DFT results

Formula & Symmetry & Theory & Magnetic moment [μB/atom] \\
\hline
BaPt2Sn2 & P4/nmm & DFT (r2SCAN) & 0.00 \\
Ga₃Ni₄V & P4/mmm, no. 123 & DFT (r2SCAN) & 0.00 \\
ILi₅Te₄ & I4/mmm, no. 139 & r2SCAN+rVV10 & 0.00 \\
Fe₄MnV & P2/c, no. 13 & DFT (r2SCAN) & 1.86 \\
Ca2MgRuO6 & C2/m & DFT (r2SCAN) & 0.20 \\
tungsten diselenide & P6₃/mmc, no. 194 & HSE06+D3 & 0.00 \\
C₆Cr₂₃ & Fm3̄m, no. 225 & revTPSS & 0.00 \\
CaFeOTe & P2₁/m, no. 11 & PBEsol+SOC & 0.00 \\
AuRh & I4₁/amd, no. 141 & HISS & 0.69 \\
PbCrF6 & Fm-3m & SCAN & 0.25 \\
AgBr₆InK & P312, no. 149 & r2SCAN+rVV10 & 0.11 \\
Na2Fe3Cl8 & R-3 & r2SCAN+U & 0.00 \\
PdPt₃Rh₄ & C2/m, no. 12 & DFT (r2SCAN) & 0.00 \\
Al₂Ni₃Ti & P3̄m1, no. 164 & r2SCAN+rVV10 & 0.00 \\
Ga₂Mo₃Ti₃ & R32, no. 155 & DFT (r2SCAN) & 0.06 \\
CrGeRh₂ & Fm3̄m, no. 225 & DFT (r2SCAN) & 1.01 \\